When NaBiSe2 (NaCl type, disordered cations, Fm-3m) is measured, the density is 6.4 g/cm³ (powder, pycnometer). Calculations on NaBiSe2 (space group R-3m, rhombohedral) with DFT (r2SCAN) yield a theoretical density of 6.01 g/cc, a decomposition energy ΔE_d (compound minus competing phases) of -74 meV/atom and a cohesive energy per atom of 2.96 eV per atom.

With r2SCAN+rVV10, we obtain for amorphous In43Ga40Zn17 oxide (remark: a learned potential made the glass) a density (d) of 6.047 g/cc, a Young's modulus of elasticity of 103.596 GPa, an average cation coordination of 4.907, an average bond distance of 2.031 angstrom and an energy of formation ΔE_f of -1.835 eV per atom.

With r2SCAN+rVV10, we obtain for Mo7Tc2Tl (space group P4/nmm, tetragonal) (non-spin-polarized) a theoretical density of 10.92 g/cc, a cohesive energy per atom of 5.68 eV per atom and a density of states at the Fermi level of 0.556 per eV per atom.

When Hf3AlC2 (P63/mmc) is measured, the density is 10.65 g/cm³ (theoretical density from lattice parameters). With DFT (r2SCAN), we obtain for Hf3AlC2 MAX phase (space group P6_3/mmc, hexagonal) a theoretical density of 10.64 g/cc, a cohesive energy per atom of 7.22 eV per atom and a density of states at the Fermi level of 0.22 per eV per atom.

With r2SCAN+rVV10, we obtain for AcO (space group R-3m, rhombohedral) a theoretical density of 8.73 g/cc, a decomposition energy ΔE_d (compound minus competing phases) of 106 meV/atom, a cohesive energy per atom of 6.29 eV per atom and a density of states at the Fermi level of 0.24 per eV per atom.

In the lab, SeO2 (selenolite, tetragonal, P42/mbc) shows a density of 4.161 g/cm³ (299 K, X-ray diffraction). Calculations on SeO2 (space group P2_12_12_1, orthorhombic) with r2SCAN+rVV10 yield a theoretical density of 4.29 g/cc, a decomposition energy ΔE_d (compound minus competing phases) of 20 meV/atom and a cohesive energy per atom of 3.53 eV per atom.

With DFT (r2SCAN), we obtain for HfCuPb (space group Pnma) a theoretical density of 12.85 g/cc, an average nearest-neighbor distance ⟨d_NN⟩ of 2.685 angstrom, a unit-cell parameter a of 6.868 angstrom, a unit-cell parameter b of 4.000 angstrom, a c-axis length of 8.453 angstrom and a ⟨d_NN⟩ (Pb site, 9-fold coordination) of 2.898 angstrom.

With DFT (r2SCAN), we obtain for Pd6In3Tl2Ga (space group Cmmm, orthorhombic) a theoretical density of 11.47 g/cc, an average nearest-neighbor distance ⟨d_NN⟩ of 2.758 angstrom, a unit-cell parameter a of 4.623 angstrom, a unit-cell parameter b of 14.05 angstrom, a c-axis length of 6.513 angstrom and a ⟨d_NN⟩ (Tl site, 8-fold coordination) of 2.894 angstrom.

As measured, BaAg2Sn2 (I4/mmm) has a density of 7.47 g/cm³ (ThCr2Si2 type, X-ray density, X-ray diffraction). Calculations on BaAg2Sn2 (space group I4/mmm, tetragonal) with DFT (r2SCAN) yield a theoretical density of 7.25 g/cc, a decomposition energy ΔE_d (compound minus competing phases) of -13 meV/atom, a cohesive energy per atom of 3.29 eV per atom and a density of states at the Fermi level of 0.35 per eV per atom.

Calculations on PrNiO3 (space group R-3c) with DFT (r2SCAN) yield a theoretical density of 7.42 g/cc, a decomposition energy ΔE_d (compound minus competing phases) of -107 meV/atom and a density of states at the Fermi level of 0.11 per eV per atom.

Calculations on non-crystalline Hf-Ba-O (cation ratio Hf:Ba = 57:43) with r2SCAN+rVV10 (remark: a learned potential made the glass) yield a density (d) of 7.235 g/cc, a Young's modulus of elasticity of 74.064 GPa, an average cation coordination of 6.246, an average bond distance of 2.396 angstrom and an energy of formation ΔE_f of -3.533 eV per atom.

Calculations on Zr2Ti2In3 (space group Cmmm) with DFT (r2SCAN) yield a theoretical density of 7.15 g/cc.

Calculations on amorphous zirconium-copper (73 at.% Zr and 27 at.% Cu) with DFT (r2SCAN) (remark: a learned potential made the glass) yield a density (d) of 6.914 g/cc, a mean coordination number of 12.2, an average bond distance of 3.054 angstrom and an energy of formation ΔE_f of 0.019 eV per atom.

With DFT (r2SCAN), we obtain for Ni2ZrGe (space group P63/mmc) a theoretical density of 8.19 g/cc, a decomposition energy ΔE_d (compound minus competing phases) of 32 meV/atom, a cohesive energy per atom of 5.34 eV per atom and a density of states at the Fermi level of 0.63 per eV per atom.

With a learned potential, we obtain for amorphous Al52Si48 oxynitride with 38% N a mass per unit volume of 2.824 g/cc, a total atom concentration of 84.094 atoms/nm³ and a mean coordination of the cations of 4.152.

With DFT (r2SCAN), we obtain for Hg2BeTe3 (space group Imm2, orthorhombic) a theoretical density of 7.18 g/cc, a decomposition energy ΔE_d (compound minus competing phases) of 31 meV/atom and a cohesive energy per atom of 2.18 eV per atom.

With r2SCAN+U, we obtain for Ba3V4O13 (space group C2/c, monoclinic) a theoretical density of 4.05 g/cc and a decomposition energy ΔE_d (compound minus competing phases) of 2 meV/atom.

Calculations on Rb2AsF5 (space group I4mm, tetragonal) with hybrid DFT (HSE06) yield a theoretical density of 3.488 g/cc, an average nearest-neighbor distance ⟨d_NN⟩ of 2.162 angstrom, a unit-cell parameter a of 6.422 angstrom, a c-axis length of 7.869 angstrom and a ⟨d_NN⟩ (Rb site, 10-fold coordination) of 3.064 angstrom.

Calculations on Ba3P2Se8 (space group P21/c) with r2SCAN+rVV10 yield a theoretical density of 4.83 g/cc, a decomposition energy ΔE_d (compound minus competing phases) of 7 meV/atom and a cohesive energy per atom of 4.03 eV per atom.

Calculations on Mn2FePdCoNi (space group I4mm) with DFT (r2SCAN) yield a theoretical density of 8.378 g/cc, an average nearest-neighbor distance ⟨d_NN⟩ of 2.508 angstrom, a unit-cell parameter a of 4.103 angstrom, a c-axis length of 18.36 angstrom, an average distance between Ni and its 12 nearest neighbours of 2.640 angstrom and an average distance between Co and its 12 nearest neighbours of 2.640 angstrom.

With DFT (r2SCAN), we obtain for PbMgSnS3 (space group Imm2, orthorhombic) a theoretical density of 5.313 g/cc, an average nearest-neighbor distance ⟨d_NN⟩ of 2.701 angstrom, a unit-cell parameter a of 3.935 angstrom, a unit-cell parameter b of 5.755 angstrom, a c-axis length of 12.32 angstrom and a ⟨d_NN⟩ (S site, 6-fold coordination) of 2.864 angstrom.

Calculations on In2Al2NAs3 (space group Cmmm, orthorhombic) with DFT (r2SCAN) yield a theoretical density of 5.899 g/cc, an average nearest-neighbor distance ⟨d_NN⟩ of 2.498 angstrom, a unit-cell parameter a of 7.645 angstrom, a unit-cell parameter b of 10.30 angstrom, a c-axis length of 3.734 angstrom and a ⟨d_NN⟩ (N site, 6-fold coordination) of 2.464 angstrom.

Calculations on delafossite LaCuO2 (space group R-3m, rhombohedral) with DFT (r2SCAN) yield a theoretical density of 5.38 g/cc, a decomposition energy ΔE_d (compound minus competing phases) of 19 meV/atom and a cohesive energy per atom of 5.87 eV per atom.

With r2SCAN+rVV10, we obtain for PbSb2Te4 (space group R-3m, rhombohedral) a theoretical density of 6.92 g/cc and a cohesive energy per atom of 2.88 eV per atom.